Computed values

| Compound | Space group | Method | DOS at the Fermi level [per eV per atom] |
|---|---|---|---|
| Ce₄C₂IBr₄ | C2/m | r2SCAN+rVV10 | 0.15 |